Calculated properties

When half-Heusler TiRhBi is calculated with r2SCAN meta-GGA, the electrons per atom (filled shells, Ti 3d) is 2.8, the band centre from the valence band top (filled shells, Ti 3d) is -1.65 eV, the electrons per atom (filled shells, Rh 4d) is 8.4, the band centre from the valence band top (filled shells, Rh 4d) is -2.82 eV, the electrons per atom (filled shells, Bi 6s) is 1.6 and the band centre from the valence band top (filled shells, Bi 6s) is -11.51 eV. When chalcopyrite CuGaTe2 (I-42d, #122) is calculated with HSE06 hybrid DFT, the net magnetic moment is 0.00 μB per atom. When MgSc2MoO6 (P1, #1) is calculated with r2SCAN+U, the mean spins with what they induce (Mo) is 2 μB. We ran DFT (PBEsol) on Tl2BiOF5 (I4mm, #107) (in the unit cell of Cs2BiOF5) and found that its computed smallest direct gap is 1.986 eV. We ran r2SCAN+rVV10 on MnPS3 (R-3, #148) and found that its bulk modulus is 32 GPa. When Ti6P2N (C2/m, #12) is calculated with r2SCAN meta-GGA, the colour CIELAB (L*) is 78, the colour CIELAB (a*) is 0.00, the colour CIELAB (b*) is 3 and the colour CIELAB (C*) is 3. When YIrZn (Cmcm, #63) is calculated with r2SCAN meta-GGA, the interband ε2 (0.5 eV) is 78, the interband ε2 (0.75 eV) is 43, the interband ε2 (1 eV) is 28, the interband ε2 (1.25 eV) is 20, the interband ε2 (1.5 eV) is 17 and the interband ε2 (2 eV) is 14. When interstitial O in BiAsO4 (P21/c) is calculated with r2SCAN with HSE06 band edges (remark: further charges may be stable), the transition level above valence band (+2/0) is 1.05 eV, the transition level below conduction band (+2/0) is 3.77 eV, the transition level above valence band (0/-2) is 2.10 eV and the transition level below conduction band (0/-2) is 2.72 eV.